DFT results

- SnGa$_2$Te [I-42d]: HSE06 lattice thermal conductivity in its best direction at 300 K by the Boltzmann equation in HSE06 8.72 W/(m K)
- Cs$_2$I$_4$O$_{11}$ [P2$_1$], temperature: 300: HSE06 lattice thermal conductivity in its best direction at 300 K by the Boltzmann equation in HSE06 0.74 W/(m K), mean lattice thermal conductivity with one isotope of each element at 300 K by the Boltzmann equation in HSE06 0.56 W/(m K), share of the heat-carrying phonons' scattering that is by four-phonon collisions at 300 K by the Boltzmann equation in HSE06 15.8 %, free path beyond which half of the heat is carried at 300 K by the Boltzmann equation in HSE06 5.2 nm, lattice thermal conductivity along a at 300 K by the Boltzmann equation in HSE06 0.71 W/(m K), lattice thermal conductivity along b at 300 K by the Boltzmann equation in HSE06 0.45 W/(m K)
- Mn$_2$Ni$_3$Mg$_6$O$_{12}$ [C2], temperature: 300: HSE06 (remark: without scattering by spins) lattice thermal conductivity in its best direction at 300 K by the Boltzmann equation in HSE06 10.13 W/(m K), mean lattice thermal conductivity with one isotope of each element at 300 K by the Boltzmann equation in HSE06 9.66 W/(m K), lattice thermal conductivity along a at 300 K by the Boltzmann equation in HSE06 9.17 W/(m K), lattice thermal conductivity along b at 300 K by the Boltzmann equation in HSE06 10.13 W/(m K), lattice thermal conductivity along c at 300 K by the Boltzmann equation in HSE06 9.38 W/(m K)
- ZnMgSeS [P3m1], temperature: 300: HSE06 lattice thermal conductivity in its best direction at 300 K by the Boltzmann equation in HSE06 18.63 W/(m K), mean lattice thermal conductivity with one isotope of each element at 300 K by the Boltzmann equation in HSE06 17.67 W/(m K), share of the heat-carrying phonons' scattering that is by four-phonon collisions at 300 K by the Boltzmann equation in HSE06 13.0 %, free path beyond which half of the heat is carried at 300 K by the Boltzmann equation in HSE06 107.1 nm, lattice thermal conductivity along a at 300 K by the Boltzmann equation in HSE06 18.63 W/(m K), lattice thermal conductivity along b at 300 K by the Boltzmann equation in HSE06 18.63 W/(m K)
- chalcopyrite BeSiAs$_2$ [I-42d]: HSE06 lattice thermal conductivity in its best direction at 300 K by the Boltzmann equation in HSE06 139.94 W/(m K)
- Cs3Cu5O4 [C2/m], temperature: 300: HSE06 lattice thermal conductivity in its best direction at 300 K by the Boltzmann equation in HSE06 0.60 W/(m K), mean lattice thermal conductivity with one isotope of each element at 300 K by the Boltzmann equation in HSE06 0.41 W/(m K), share of the heat-carrying phonons' scattering that is by four-phonon collisions at 300 K by the Boltzmann equation in HSE06 27.2 %, free path beyond which half of the heat is carried at 300 K by the Boltzmann equation in HSE06 1.4 nm, lattice thermal conductivity along a at 300 K by the Boltzmann equation in HSE06 0.25 W/(m K), lattice thermal conductivity along b at 300 K by the Boltzmann equation in HSE06 0.37 W/(m K)
- VCa$_3$N$_3$ [Cmcm]: HSE06 lattice thermal conductivity in its best direction at 300 K by the Boltzmann equation in HSE06 9.09 W/(m K)
- AlScN$_2$ [Pmc2$_1$]: HSE06 lattice thermal conductivity in its best direction at 300 K by the Boltzmann equation in HSE06 61.49 W/(m K)